Simulation summary

Crystal, Symmetry, Functional, Result
Li₄CuHgO₄ (lithium copper mercury oxide), Pmm2, DFT-r2SCAN, ρ_calc 5.24 g/cm³; E_hull (compound itself excluded from the hull) 121 meV/atom; cohesive energy (E_coh) 3.60 eV/atom
Zn₂P₂Se₆, P1̄, r²SCAN+rVV10, exfoliation energy (E_exf) 15.7 meV Å⁻²